Formula; Space group; Case; Theory; Remark; Result
cubic Sc2O3; Ia-3; ruthenium in an interstitial position (Ru_i); DD-RSH-CAM; further charges may be stable; "ZPL (h⁺ capture at q = +1) 4.84 eV; structural relaxation energy after a defect of charge +1 captures a hole 1.49 eV; avg. phonon energy (h⁺ capture at q = +1) 68 meV; Huang–Rhys factor (lower bound) for hole capture in the +1 charge state 21.9; classical barrier ΔEb for non-radiative hole capture in the +1 charge state 1.89 eV; luminescence band maximum for radiative capture of a hole by the defect with charge +1 3.35 eV"
ZrSiO4; I41/amd; Si on Zr's site; HSE06; -; "ZPL (h⁺ capture at q = -1) 4.99 eV; avg. phonon energy (h⁺ capture at q = -1) 57 meV"
ordered Ga0.25Al1.75O3; R-3; magnesium replacing aluminum (Mg_Al), Wyckoff position 18f (0.0, 0.5, 0.15); r²SCAN with HSE06 band edges; further charges may be stable; "zero-phonon transition energy for electron capture by the q = 0 defect 5.82 eV; Franck–Condon relaxation energy on electron trapping by the 0 charge state 1.39 eV; mean phonon energy Eph for capture of an electron by the 0 charge state 74 meV; lower-bound Huang-Rhys factor for capture of an electron by the defect with charge 0 18.9; classical electron capture barrier ΔEb (initial charge 0) 3.52 eV; luminescence peak if a centre of charge 0 captures an electron radiatively 4.43 eV"
CdZnS2; Pna21; S on Cd's site; r²SCAN with HSE06 band edges; -; "ZPL (h⁺ capture at q = -1) 1.74 eV; structural relaxation energy after a defect of charge -1 captures a hole 0.69 eV; avg. phonon energy (h⁺ capture at q = -1) 20 meV; Huang–Rhys factor (lower bound) for hole capture in the -1 charge state 35.2; classical barrier ΔEb for non-radiative hole capture in the -1 charge state 0.40 eV; luminescence band maximum for radiative capture of a hole by the defect with charge -1 1.05 eV"
olivine-type Mg2SiS4; -; silicon-on-magnesium antisite defect (Si_Mg), position 4a, x/a = 0, y/b = 0, z/c = 0; r²SCAN with HSE06 band edges; -; "zero-phonon transition energy for electron capture by the q = +1 defect 2.08 eV; Franck–Condon relaxation energy on electron trapping by the +1 charge state 0.68 eV; mean phonon energy Eph for capture of an electron by the +1 charge state 35 meV; lower-bound Huang-Rhys factor for capture of an electron by the defect with charge +1 19.3; classical electron capture barrier ΔEb (initial charge +1) 0.71 eV; luminescence peak if a centre of charge +1 captures an electron radiatively 1.39 eV"
Ca3ZrSi2O9; P21/c; cobalt replacing zirconium (Co_Zr); r²SCAN with HSE06 band edges; -; "ZPL (h⁺ capture at q = -2) 3.69 eV; structural relaxation energy after a defect of charge -2 captures a hole 1.20 eV; avg. phonon energy (h⁺ capture at q = -2) 64 meV; Huang–Rhys factor (lower bound) for hole capture in the -2 charge state 18.8; classical barrier ΔEb for non-radiative hole capture in the -2 charge state 1.29 eV; luminescence band maximum for radiative capture of a hole by the defect with charge -2 2.49 eV"
TlDySe2; R-3m; Se on Tl's site; r²SCAN+rVV10 with HSE06 band edges; further charges may be stable; "ZPL (h⁺ capture at q = -3) 0.91 eV; structural relaxation energy after a defect of charge -3 captures a hole 0.54 eV; avg. phonon energy (h⁺ capture at q = -3) 15 meV; Huang–Rhys factor (lower bound) for hole capture in the -3 charge state 35.1; classical barrier ΔEb for non-radiative hole capture in the -3 charge state 0.06 eV"
ordered Mg0.5Cd0.5Te0.5Se0.5; R3m; magnesium-site vacancy (V_Mg); r²SCAN+rVV10 with HSE06 band edges; further charges may be stable; zero-phonon transition energy for electron capture by the q = -1 defect 1.25 eV
PdSeO3; C2/m; iron replacing palladium (Fe_Pd); r²SCAN+rVV10 with HSE06 band edges; -; "zero-phonon transition energy for electron capture by the q = +1 defect 1.52 eV; Franck–Condon relaxation energy on electron trapping by the +1 charge state 0.20 eV; mean phonon energy Eph for capture of an electron by the +1 charge state 58 meV; lower-bound Huang-Rhys factor for capture of an electron by the defect with charge +1 3.4; classical electron capture barrier ΔEb (initial charge +1) 2.22 eV; luminescence peak if a centre of charge +1 captures an electron radiatively 1.32 eV"
Li4SeO5; C2/c; Cl on O's site, site 8f at 0.18 0.33 0.66; r²SCAN with HSE06 band edges; -; "ZPL (h⁺ capture at q = 0) 2.94 eV; structural relaxation energy after a defect of charge 0 captures a hole 1.64 eV; avg. phonon energy (h⁺ capture at q = 0) 64 meV; Huang–Rhys factor (lower bound) for hole capture in the 0 charge state 25.7; classical barrier ΔEb for non-radiative hole capture in the 0 charge state 0.26 eV; luminescence band maximum for radiative capture of a hole by the defect with charge 0 1.30 eV"
Na4Pt3TiO8; C2/m; fluorine replacing oxygen (F_O), crystallographic position 8j, x/a = 0.04, y/b = 0.26, z/c = 0.32; r²SCAN with HSE06 band edges; -; "ZPL (h⁺ capture at q = 0) 1.17 eV; classical barrier ΔEb for non-radiative hole capture in the 0 charge state 0.00 eV"
Sr2Bi2O2S3; C2/m; nitrogen replacing sulfur (N_S), site multiplicity 4, Wyckoff letter i, coordinates 0.37, 0, 0.29; r²SCAN with HSE06 band edges; -; "zero-phonon transition energy for electron capture by the q = 0 defect 1.76 eV; Franck–Condon relaxation energy on electron trapping by the 0 charge state 0.65 eV; mean phonon energy Eph for capture of an electron by the 0 charge state 35 meV; luminescence peak if a centre of charge 0 captures an electron radiatively 1.11 eV"
2H delafossite AgAlO2; -; oxygen-site vacancy (V_O); r²SCAN with HSE06 band edges; further charges may be stable; "zero-phonon transition energy for electron capture by the q = +2 defect 1.63 eV; Franck–Condon relaxation energy on electron trapping by the +2 charge state 0.37 eV; mean phonon energy Eph for capture of an electron by the +2 charge state 60 meV; lower-bound Huang-Rhys factor for capture of an electron by the defect with charge +2 6.1; classical electron capture barrier ΔEb (initial charge +2) 1.08 eV; luminescence peak if a centre of charge +2 captures an electron radiatively 1.26 eV"
MgSeO4; Pnma; copper replacing magnesium (Cu_Mg); r²SCAN with HSE06 band edges; further charges may be stable; "ZPL (h⁺ capture at q = -1) 4.16 eV; structural relaxation energy after a defect of charge -1 captures a hole 0.71 eV; avg. phonon energy (h⁺ capture at q = -1) 75 meV; Huang–Rhys factor (lower bound) for hole capture in the -1 charge state 9.5; classical barrier ΔEb for non-radiative hole capture in the -1 charge state 4.18 eV; luminescence band maximum for radiative capture of a hole by the defect with charge -1 3.45 eV"
YAG (Y3Al5O12); Ia-3d; lanthanum replacing aluminum (La_Al), position 16a, x/a = 0, y/b = 0, z/c = 0; r²SCAN with HSE06 band edges; further charges may be stable; "zero-phonon transition energy for electron capture by the q = +1 defect 5.30 eV; Franck–Condon relaxation energy on electron trapping by the +1 charge state 1.44 eV; mean phonon energy Eph for capture of an electron by the +1 charge state 64 meV; lower-bound Huang-Rhys factor for capture of an electron by the defect with charge +1 22.6; classical electron capture barrier ΔEb (initial charge +1) 2.58 eV; luminescence peak if a centre of charge +1 captures an electron radiatively 3.86 eV"
Ca2ZrO4; Pbam; Al on Zr's site; r²SCAN with HSE06 band edges; -; "zero-phonon transition energy for electron capture by the q = 0 defect 4.16 eV; Franck–Condon relaxation energy on electron trapping by the 0 charge state 1.46 eV; mean phonon energy Eph for capture of an electron by the 0 charge state 57 meV; lower-bound Huang-Rhys factor for capture of an electron by the defect with charge 0 25.5; classical electron capture barrier ΔEb (initial charge 0) 1.25 eV; luminescence peak if a centre of charge 0 captures an electron radiatively 2.70 eV"
xenotime YPO4; I41/amd; nitrogen replacing oxygen (N_O); r²SCAN with HSE06 band edges; -; "zero-phonon transition energy for electron capture by the q = 0 defect 4.96 eV; Franck–Condon relaxation energy on electron trapping by the 0 charge state 1.35 eV; mean phonon energy Eph for capture of an electron by the 0 charge state 81 meV; lower-bound Huang-Rhys factor for capture of an electron by the defect with charge 0 16.7; luminescence peak if a centre of charge 0 captures an electron radiatively 3.61 eV"
β-Sr2SiO4; P21/c; interstitial Sr; HSE06; further charges may be stable; "ZPL (h⁺ capture at q = +1) 5.29 eV; structural relaxation energy after a defect of charge +1 captures a hole 1.39 eV; avg. phonon energy (h⁺ capture at q = +1) 38 meV; classical barrier ΔEb for non-radiative hole capture in the +1 charge state 2.75 eV; luminescence band maximum for radiative capture of a hole by the defect with charge +1 3.91 eV; emission FWHM at 300 K for hole capture in charge state +1 0.68 eV"
tetragonal PbTiO3; P4mm; Tb on Pb's site; HSE06; further charges may be stable; "ZPL (h⁺ capture at q = 0) 2.86 eV; structural relaxation energy after a defect of charge 0 captures a hole 0.78 eV; avg. phonon energy (h⁺ capture at q = 0) 80 meV; Huang–Rhys factor (lower bound) for hole capture in the 0 charge state 9.8; classical barrier ΔEb for non-radiative hole capture in the 0 charge state 1.38 eV; luminescence band maximum for radiative capture of a hole by the defect with charge 0 2.08 eV"
ScSe2; C2/m; As on Se's site, site 4i at 0.46 0 0.79; r²SCAN with HSE06 band edges; -; "ZPL (h⁺ capture at q = -1) 0.60 eV; structural relaxation energy after a defect of charge -1 captures a hole 0.68 eV; avg. phonon energy (h⁺ capture at q = -1) 11 meV; Huang–Rhys factor (lower bound) for hole capture in the -1 charge state 59.6; classical barrier ΔEb for non-radiative hole capture in the -1 charge state 0.00 eV"
ilmenite-type TiSnO3; R-3; oxygen self-interstitial (O_i); r²SCAN+rVV10 with HSE06 band edges; further charges may be stable; "ZPL (h⁺ capture at q = -1) 1.12 eV; structural relaxation energy after a defect of charge -1 captures a hole 0.97 eV; avg. phonon energy (h⁺ capture at q = -1) 41 meV; Huang–Rhys factor (lower bound) for hole capture in the -1 charge state 23.6; classical barrier ΔEb for non-radiative hole capture in the -1 charge state 0.01 eV"
PdSO4; C2/c; hydrogen in an interstitial position (H_i); r²SCAN with HSE06 band edges; -; "ZPL (h⁺ capture at q = 0) 1.96 eV; structural relaxation energy after a defect of charge 0 captures a hole 1.39 eV"
LaAg3P2S8; C2/c; arsenic replacing sulfur (As_S), Wyckoff position 8f (0.13, 0.05, 0.02); r²SCAN with HSE06 band edges; -; "zero-phonon transition energy for electron capture by the q = 0 defect 1.64 eV; Franck–Condon relaxation energy on electron trapping by the 0 charge state 0.31 eV; mean phonon energy Eph for capture of an electron by the 0 charge state 38 meV; luminescence peak if a centre of charge 0 captures an electron radiatively 1.34 eV; 300 K emission peak width (FWHM) for capture of a CBM electron by the 0 charge state 0.32 eV"
ZnBr2; I41/acd; selenium replacing bromine (Se_Br), 32g (0.01, -0.0, 0.88); r²SCAN+rVV10 with HSE06 band edges; -; "ZPL (h⁺ capture at q = -1) 2.37 eV; structural relaxation energy after a defect of charge -1 captures a hole 0.43 eV; avg. phonon energy (h⁺ capture at q = -1) 26 meV; Huang–Rhys factor (lower bound) for hole capture in the -1 charge state 16.6; classical barrier ΔEb for non-radiative hole capture in the -1 charge state 2.19 eV; luminescence band maximum for radiative capture of a hole by the defect with charge -1 1.94 eV"